Simulation summary

Calculations on C<sub>11</sub>H<sub>4</sub>F<sub>3</sub>NS in P-1 with r2SCAN+rVV10 yield an electron effective mass for density of states calculations of 11 m_0, a conduction-band effective DOS at room temperature of 9.2e+20 cm⁻³, an energy distance from the lowest conduction band to the next of 0.01 eV, a valence-band hole effective mass of 4.9 m_0, a valence band DOS mass of 4.6 m_0 and a valence band effective density of states N<sub>v</sub> at room temperature of 2.5e+20 cm⁻³.

With LDA, we obtain for Cs<sub>3</sub>RbAs<sub>4</sub>H<sub>4</sub> in P1 a mean atomic volume of 25.0 Å³ per atom.

Calculations on P<sub>4</sub>S<sub>3</sub> in Pnma with r2SCAN+rVV10 yield a bulk elastic modulus of 11 GPa. When P4S3 (α, Pnma) is measured, the bulk modulus is 5.9 GPa (298 K, isothermal).

Calculations on chromium gallium arsenide (Cr<sub>6</sub>GaAs) in R-3 with r²SCAN (remark: The state that began with all its spins parallel has lost its moments, and lies 110 meV per spin above this order in r2SCAN, which is far less than parallel spins do in the model. So its spins don't follow the model, and none of these values can be relied on) yield a MFA critical temperature T<sub>c</sub> of 2610 K, a Curie–Weiss temperature of -3560 K, an energy span of the magnon dispersion of 448 meV and a maximum magnon velocity of 89 km s⁻¹.

With r2SCAN shifted to the HSE06 gap, we obtain for K<sub>3</sub>Ag(SO<sub>4</sub>)<sub>2</sub> in P-3m1 a direct absorption onset at α = 1 μm⁻¹ of 6.73 eV, a computed excess of the optical onset over the energy gap of 1.16 eV, a direct absorption onset at α = 10 μm⁻¹ of 7.35 eV, a direct absorption coefficient at 589 nm of 0.00 per μm and an ideal solar cell efficiency for a 0.5 μm thick absorber with direct absorption only of 0.0 %.

With r2SCAN+rVV10, we obtain for PuOBr in P4/nmm a formation energy of -2.93 eV atom⁻¹. As measured, PuOBr (P4/nmm) has a formation enthalpy of -212.4 kcal/mol (298 K).

With r²SCAN, we obtain for Y<sub>4</sub>C<sub>2</sub>P in Cmcm a number of interstitial electrons per formula unit of 0.10.

Calculations on nickel platinum oxide (NiPtO<sub>4</sub>) in P-3m1 (3 + 3 superlattice) with rVV10 yield a mean atomic volume of 11.1 Å³ per atom.

Calculations on scandium tantalum phosphide (ScTaP) in Pnma (at 300 K) with r²SCAN (remark: metallic, and in good metals electrons carry most of the heat; the lattice part leaves out scattering by electrons, so may be too high) yield a lattice component of thermal conductivity (κ<sub>l</sub>) of 16 W/mK, an isotopically pure κ<sub>ph</sub> of 16 W/mK, a lattice thermal conductivity of a polycrystal with 100 nm grains of 8.3 W/mK, a lattice heat diffusivity of 7.5 mm²/s, a volumetric specific heat at constant volume of 2.19 MJ/(m³ K) and a heat-capacity-weighted phonon–phonon linewidth in per cent of frequency of 0.44.

Calculations on Ca<sub>3</sub>AsP<sub>2</sub> in P-62m with r2SCAN+rVV10 yield an elastic modulus c<sub>11</sub> of 104 GPa, an elastic modulus c<sub>12</sub> of 39.1 GPa, an elastic modulus c<sub>13</sub> of 25.8 GPa, an elastic modulus c<sub>33</sub> of 111 GPa and an elastic modulus c<sub>44</sub> of 33.3 GPa.

With TM, we obtain for platinum phosphide (Pt<sub>5</sub>P<sub>2</sub>) in C2/c (remark: doubtful: it includes the strain energy of another functional's geometry) a formation energy of -0.36 eV atom⁻¹.

Calculations on C<sub>12</sub>H<sub>12</sub>Cu<sub>2</sub>N<sub>8</sub> in P2<sub>1</sub>/c with r2SCAN+rVV10 yield a first-neighbor distance r(C–H) of 1.09 Å, a first-neighbor distance r(C–N) of 1.17 Å and a first-neighbor distance r(Cu–N) of 1.87 Å.

Calculations on La<sub>3</sub>CuSiTe<sub>7</sub> in P6<sub>3</sub> with r²SCAN yield a computed band gap E<sub>g</sub> of 1.24 eV.

Calculations on C<sub>24</sub>H<sub>40</sub>N<sub>2</sub>Si<sub>2</sub> in P-1 with r2SCAN+rVV10 yield a m<sub>e</sub>* at 6° from [110] of 4.2 m_0 and a m<sub>e</sub>* along [1−10] of 9.5 m_0.

With PBEsol, we obtain for magnesium cadmium zinc oxide (Mg<sub>2</sub>CdZnO<sub>4</sub>) in I-42m a long-wavelength refractive index n<sub>∞</sub> averaged over polarisation directions of 2.049.

With r2SCAN+rVV10, we obtain for InSiTe<sub>3</sub> in C2/m an occupation n_5s per In atom of 1.1, a band center ε_5s − E<sub>VBM</sub> of occupied In states of -5.54 eV, an occupation n_5p per In atom of 1.8, an occupation n_3p per Si atom of 2.6, an occupation n_5s per Te atom of 1.8 and a band center ε_5s − E<sub>VBM</sub> of occupied Te states of -10.63 eV.